Ti3NbC2N2 (space group R3m) by GFN1-xTB (tight binding) => cell volume (hexagonal axes, 24 atoms) 215.8 Å³
Ag2PdF8 (space group P21/c) by r2SCAN => unit-cell volume 280.1 Å³, number of formula units Z 2
Li2FeO2 (space group C2/m) by r2SCAN+U => conventional cell volume 89.50 Å³, number of formula units Z 2
LiMgPtPb (space group F-43m) by vdW-DF3-opt1 => volume of the unit cell 284.5 Å³, number of atoms in the cell 16
ReO3-type tungsten trioxide by PET-OMAD-S (machine-learned potential) => unit cell volume 55.13 Å³, number of atoms in the cell 4, volume per atom 13.78 Å³
CsCl-type MgAu by TPSS => unit-cell volume 35.48 Å³, number of atoms in the cell 2
Cs2RuIr3SiAs3 (space group P1) by r2SCAN => conventional cell volume 243.1 Å³, number of formula units Z 1
Al2AsSb (space group P-4m2) by PBEsol => unit-cell volume 104.0 Å³, number of formula units Z 1
Pd2InCu3 (space group P4/mmm) by HISS => cell volume 86.95 Å³, number of atoms in the cell 6, volume per atom 14.49 Å³
delafossite copper indium oxide by LDA => volume of the unit cell (hexagonal axes) 158.1 Å³, number of atoms in the cell 12
Ta2Co (space group I4/mcm) by HSE06 => volume of the conventional unit cell 182.8 Å³, number of atoms in the cell 12, volume per atom 15.23 Å³
ScAgS2 (space group C2) by vdW-DF3-opt1 => unit cell volume (8 atoms) 152.7 Å³
IrGe (space group P63/mmc) by PBEsol => cell volume V 64.02 Å³, number of atoms in the cell 4
PtAg3 (space group Pm-3m) by PBEsol => volume of the conventional unit cell 64.34 Å³, number of atoms in the cell 4
Ti2SnO6 (space group P-31m) by r2SCAN => volume of the unit cell (Z = 1) 96.75 Å³
SrAl2 (space group P4/nmm) by LDA => unit-cell volume 147.4 Å³, number of formula units Z 2
ordered PbSe0.75Te0.25 (space group R3m) by PET-MAD-S 1.6 (machine-learned potential) => unit cell volume (hexagonal axes) 975.5 Å³, number of atoms in the cell 24
MnCoB2P2 (space group Pm) by PBEsol => unit cell volume (Z = 1) 61.10 Å³
Mn2PtSn (space group F-43m) by PBEsol (remark: not the ground state) => volume of the conventional unit cell (Z = 4) 232.7 Å³, volume per atom 14.55 Å³
CaPbSe2 (space group R-3m) by MACE-MPA-0 (machine-learned potential) => unit-cell volume (hexagonal axes, Z = 3) 342.3 Å³
Cs2PbZn2S4 (space group C2/m) by PBEsol => unit cell volume (18 atoms) 481.7 Å³, volume per atom 26.76 Å³
ZnN6 (space group C2) by r2SCAN => volume of the unit cell 394.4 Å³, number of atoms in the cell 28
CuCo2Ni (space group Pmm2) by EAM (force field) => cell volume V (4 atoms) 45.06 Å³
LaNdB8C4 (space group I4/mmm) by LDA (remark: not the ground state) => conventional cell volume (Z = 2) 251.7 Å³
Zr2Ti3Ge4 (space group P21/c) by r2SCAN => conventional cell volume 307.2 Å³, number of formula units Z 2
Zn3BeS4 (space group I-42m) by r2SCAN => volume of the conventional unit cell 290.4 Å³, number of formula units Z 2
C2H3Cl3GaN (space group Pnma) by r2SCAN+rVV10 => conventional cell volume (Z = 4) 716.8 Å³
TiAl3N4 (space group P-43m) by SevenNet-l3i5 (machine-learned potential) => unit cell volume (8 atoms) 89.55 Å³
CoAgSn8 (space group C222) by SevenNet-l3i5 (machine-learned potential) => unit cell volume (20 atoms) 497.0 Å³
RhCu2Al2 (space group P3m1) by LDA => conventional cell volume 69.44 Å³, number of atoms in the cell 5
niobium (Nb) by PBEsol => unit cell volume (2 atoms) 34.98 Å³
ordered GaP0.5As0.5 (space group Pmc21) by HSE06 => cell volume V (8 atoms) 172.4 Å³